{"formula": "cesium hexabromotungstate(IV)", "sg": "No. 225", "xc": "r2SCAN+U+rVV10", "electron effective mass m* [m_0]": 7.20}
{"formula": "BaTiO₃(100) [P4mm] covered by SiS₂(010) [Ibam]", "xc": "r2SCAN+rVV10", "ideal work of separation (W_sep) [J/m^2]": 0.44, "shortest nearest-neighbour distance across the interface [Å]": 2.79, "interface dipole [eV]": -1.04}
{"formula": "ZnZr₂Sn", "sg": "No. 139", "xc": "MACE-MPA-0 (machine-learned potential)", "elastic tensor component C44 [GPa]": 68.19, "isotropic Poisson ratio (VRH)": 0.338, "polycrystalline longitudinal sound velocity [km s⁻¹]": 4.292, "vt (polycrystal) [km s⁻¹]": 2.125, "elastic Debye temperature θD [K]": 260.1}
{"formula": "Y₂SnGe₂", "sg": "No. 127", "xc": "r2SCAN meta-GGA", "Vzz(Y) [×10²¹ V/m²]": 5.69, "asymmetry parameter of the electric field gradient at Y": 0.36, "Vzz(Sn) [×10²¹ V/m²]": -19.1, "asymmetry parameter of the electric field gradient at Sn": 0.00, "Vzz(Ge) [×10²¹ V/m²]": -10.9, "asymmetry parameter of the electric field gradient at Ge": 0.04}
{"formula": "Mg₃Ti₂Al₁₈", "sg": "No. 227", "xc": "r2SCAN meta-GGA", "CIE L*": 86, "a* value": 0.00, "colour coordinate b*": -2, "CIELAB chroma C*": 2}
{"formula": "Ba2YAg5S6", "sg": "C2/m", "xc": "r2SCAN meta-GGA", "electron–LO-phonon coupling constant αe": 1.42, "binding energy of the electron polaron [meV]": 41, "e⁻ polaron eff. mass [m_0]": 0.71, "Fröhlich α (holes)": 1.85, "binding energy of the hole polaron [meV]": 54, "hole polaron effective mass [m_0]": 1.3}
{"formula": "Zn₃Fe₄Mo₆O₂₄", "sg": "No. 2", "xc": "r2SCAN+U", "number of electrons in occupied 2p states per O atom": 4.9, "VBM-referenced center of mass of the occupied O 2p partial DOS [eV]": -4.90}
{"formula": "LiTaIrIn", "sg": "No. 216", "xc": "PET-OMat-S (machine-learned potential)", "remark": "without LO-TO splitting", "top zone-centre optical mode [1/cm]": 393}
{"formula": "ZnTe(100) [F4̄3m] covered by ScPdSb(100) [F4̄3m], coincidence cell 2", "xc": "r2SCAN+rVV10", "ideal work of separation (W_sep) [J/m^2]": 1.54, "shortest nearest-neighbour distance across the interface [Å]": 2.69, "interface dipole [eV]": -0.393}
{"formula": "Sc₄RuAu₃", "sg": "No. 123", "xc": "r2SCAN meta-GGA", "unscreened intraband plasma energy [eV]": 4.92, "lowest unscreened intraband plasma energy over electric-field directions [eV]": 4.43, "lowest-energy plasmon [eV]": 12.38, "quasi-static Q_LSPR (−ε1/ε2) at 633 nm": 0.08, "solar absorptance of an opaque sample [%]": 42, "T_lum (film thickness 10 nm) [%]": 41}
{"formula": "Y₄Ru₃Ag", "sg": "No. 123", "xc": "r2SCAN meta-GGA", "Vzz(Ag) [×10²¹ V/m²]": -4.98, "asymmetry parameter of the electric field gradient at Ag": 0.00}
{"formula": "La₂Pd₄CuP₃", "sg": "No. 115", "xc": "r2SCAN meta-GGA", "ρλ along the worst axis [×10⁻¹⁶ Ω m²]": 64.0}